CaGd2Te4 (P2/m) by r²SCAN+rVV10 (remark: the magnetic order is undecided) => largest atomic moment 7.03 μB, magnetisation 0.00 T, lead of parallel spins over the best other order -1 meV per magnetic atom
Ni3Pt2Be4 (I4/mmm) by r²SCAN (remark: the magnetic order is undecided) => largest atomic moment 0.18 μB, magnetisation 0.04 T, size of the spin polarisation at Fermi level 3 %, lead of parallel spins over the best other order 0.0 meV per magnetic atom